Calculations on Sc₃GaC in No. 221 with r2SCAN meta-GGA yield a vibrational entropy at 50 K of 9.0 J/(mol K), a vibrational entropy at 100 K of 36.5 J/(mol K), a vibrational entropy at 200 K of 89.5 J/(mol K), a vibrational entropy at 298 K of 129.5 J/(mol K), a vibrational entropy at 600 K of 209.5 J/(mol K) and a vibrational entropy at 1000 K of 271.5 J/(mol K).
Calculations on VF₃·3H₂O in No. 160 with r2SCAN+U+rVV10 yield a vibrational entropy at 50 K of 17 J/(mol K), a vibrational entropy at 100 K of 52 J/(mol K), a vibrational entropy at 200 K of 122 J/(mol K), a vibrational entropy at 298 K of 185 J/(mol K), a vibrational entropy at 600 K of 328 J/(mol K) and a vibrational entropy at 1000 K of 455 J/(mol K).
With r2SCAN+rVV10, we obtain for SrCa₂Sb₂ in No. 164 a vibrational entropy at 50 K of 31.0 J/(mol K), a vibrational entropy at 100 K of 83.5 J/(mol K), a vibrational entropy at 200 K of 158.0 J/(mol K), a vibrational entropy at 298 K of 205.0 J/(mol K), a vibrational entropy at 600 K of 290.5 J/(mol K) and a vibrational entropy at 1000 K of 354.0 J/(mol K).
Calculations on Rb₄CuSi₂O₇ in No. 2 with r2SCAN meta-GGA yield a vibrational entropy at 50 K of 56 J/(mol K), a vibrational entropy at 100 K of 143 J/(mol K), a vibrational entropy at 200 K of 279 J/(mol K), a vibrational entropy at 298 K of 378 J/(mol K), a vibrational entropy at 600 K of 585 J/(mol K) and a vibrational entropy at 1000 K of 753 J/(mol K).